Calculated properties

crystal & symmetry & theory & remark & total spin moment [μB per formula unit] \\
\hline
Hg$_{2}$PBrCl & C2/m, #12 & r2SCAN & - & 0.00 \\
Mn$_{2}$NiAuPb$_{2}$ & R3m, #160 & LAK & another spin order may be lower & 8.11 \\
Mn2Co3Si & P-3m1 & r2SCAN & - & 9.0 \\
Pt3AuS4 & Cmmm & r2SCAN & - & 0.00 \\
LiB$_{3}$N & P2$_{1}$/c, #14 & r2SCAN & - & 0.00 \\
Ti$_{2}$Sb & I4/mmm, #139 & PBE & - & 0.00 \\
Cs$_{6}$RhPd$_{23}$Te$_{12}$ & Cm, #8 & r2SCAN & - & 0.00 \\
FePt$_{3}$Cu & C2/c, #15 & r2SCAN & - & 4.08 \\
Rb$_{2}$ZrBr$_{4}$Cl$_{2}$ & I4/mmm, #139 & r2SCAN+rVV10 & - & 0.00 \\
Hf$_{2}$CoCuSn$_{2}$ & P3m1, #156 & r2SCAN & - & 0.00 \\
Ni$_{2}$MnIn & Fm-3m, #225 & r2SCAN & - & 4.89 \\
Rb$_{2}$Tl$_{2}$V$_{2}$O$_{7}$ & P-3m1, #164 & r2SCAN & - & 0.00 \\
Ba$_{3}$Y$_{2}$Zr$_{2}$Si$_{16}$N$_{28}$ & Pm, #6 & r2SCAN & - & 0.00 \\
Ca5MgZn8O2N8 & R-3m & r2SCAN & - & 0.00 \\
MgPd$_{3}$In$_{4}$ & Im-3m, #229 & r2SCAN+rVV10 & - & 0.00 \\
Mn$_{3}$F$_{10}$ & P-1, #2 & r2SCAN+U & - & 0.00 \\
NbCoC & P4/nmm, #129 & r2SCAN & - & 0.00 \\
MgNiIr2B & P4/mmm & r2SCAN & - & 0.9 \\
MgIr$_{4}$Zn$_{3}$ & P4/mmm, #123 & r2SCAN & - & 0.00 \\
WMo$_{3}$S$_{8}$ & Pmmn, #59 & HSE06+D3 & - & 0.00 \\
Ir$_{2}$NiPt$_{2}$ & R-3m, #166 & r2SCAN & another spin order may be lower & 1.24 \\
Nb$_{3}$OsO & Im-3, #204 & r2SCAN & - & 0.00 \\
LaAuIn & Pnma, #62 & r2SCAN & - & 0.00 \\
cobalt iodide (CoI$_{2}$) & Pmc2$_{1}$, #26 & r2SCAN+rVV10 & - & 0.00 \\
neodymium tritelluride (NdTe$_{3}$) & Cmcm, #63 & HLE17 & other calculations of this phase find no net moment & 3.33 \\
SrNi$_{2}$PbO$_{6}$ & Amm2, #38 & r2SCAN & another spin order may be lower & 1.75 \\
K2CuVTe4 & Fddd & r2SCAN+rVV10 & - & 0.00 \\
RbCrI$_{3}$ & C2/m, #12 & PBEsol & another spin order may be lower & 4.0 \\
Li4Fe3GaO8 & R-3m & r2SCAN+U+rVV10 & - & 0.00 \\
Ti$_{2}$Zn$_{3}$Si & Pmma, #51 & r2SCAN & the magnetic order is undecided & 0.00 \\
Rb$_{3}$AuGe$_{4}$ & Pmmn, #59 & r2SCAN & - & 0.00 \\
spinel LiTi$_{2}$O$_{4}$ & Fd-3m, #227 & LDA & - & 0.00 \\